Q: What does HSE give for Y2Ni6B [Fm-3m]?
A: The unit cell volume is 469.2 Å³ and the number of formula units Z is 4.